First-principles data

Task: estimate the PBE0 result for CaYbO2 [R-3m, no. 166].
Answer: calculated least direct gap 2.12 eV and density 7.18 g/cm³

Task: estimate the HSE06 hybrid DFT result for Y3Sb5O12 [I-43m].
Answer: calculated least direct gap 4.26 eV and calculated band gap with spin-orbit coupling 4.23 eV

Task: estimate the r2SCAN meta-GGA result for Ag6Al2Si2O9 [P1, no. 1].
Answer: calculated least direct gap 1.20 eV

Q: What does r²SCAN+U give for LiMoF6 [P-1, no. 2]?
A: The calculated least direct gap is 1.64 eV.

Q: What does HSE06 hybrid DFT give for L-antimony(III) oxyfluoride?
A: The calculated least direct gap is 4.56 eV.

Task: estimate the HSE06 hybrid DFT result for LaPaN2Se [Cm, no. 8].
Answer: calculated least direct gap 2.67 eV

Q: What does HSE06 hybrid DFT give for TlBa2Ta3O10 [P4/mmm]?
A: The calculated least direct gap is 3.85 eV.

Q: What does r²SCAN+U give for VO2 [P63/m]?
A: The calculated least direct gap is 1.45 eV.

Task: estimate the HSE06 hybrid DFT result for Li2(BH4)Br [Pna21].
Answer: calculated least direct gap 7.27 eV

Task: estimate the HSE06 hybrid DFT result for CsSb2S4 [P-1, no. 2].
Answer: calculated least direct gap 2.31 eV

Q: What does r2SCAN meta-GGA give for K2FeO3F [P-3m1, no. 164]?
A: The calculated least direct gap is 1.51 eV.

Task: estimate the HSE06 hybrid DFT result for Na2ThF6 [P321].
Answer: calculated least direct gap 9.17 eV

Q: What does HSE06 hybrid DFT give for alpha-P3N5 [C2/c]?
A: The calculated least direct gap is 5.33 eV.

Q: What does r2SCAN meta-GGA give for CaBeO2 [P3121, no. 152]?
A: The calculated least direct gap is 6.05 eV.

Q: What does HSE06 hybrid DFT give for Sn2(BF4)Cl3 [P31m]?
A: The calculated least direct gap is 3.53 eV.

Task: estimate the HSE06 hybrid DFT result for bismuth selenochloride [Pnma, no. 62].
Answer: calculated least direct gap 2.54 eV

Q: What does PBE0 give for LiInO2 [I41/amd]?
A: The calculated least direct gap is 4.86 eV, the density is 5.85 g/cm³ and the energy above competing phases is -36 meV/atom.

Q: What does HSE06 hybrid DFT give for ErPO4 [Cmcm] (remark: 4f levels left out)?
A: The calculated least direct gap is 6.91 eV.

Task: estimate the r²SCANh result for BeAl2S4 [Pnma, no. 62].
Answer: calculated least direct gap 3.76 eV and density 2.75 g/cm³

Q: What does HSE06 hybrid DFT give for cesium hexabromoselenate [Fm-3m, no. 225]?
A: The calculated least direct gap is 2.69 eV.

Q: What does HSE06 hybrid DFT give for InNbO3 [R-3]?
A: The calculated least direct gap is 1.87 eV.

Task: estimate the r²SCAN+rVV10 result for AgGaSnSe4 [I-4, no. 82].
Answer: calculated least direct gap 1.22 eV

Q: What does r²SCAN+rVV10 give for VW4S8Cl2 [P-3m1]?
A: The calculated least direct gap is 0.97 eV.

Task: estimate the r²SCAN+rVV10 result for KNbB2O6 [Pmn21, no. 31].
Answer: calculated least direct gap 4.07 eV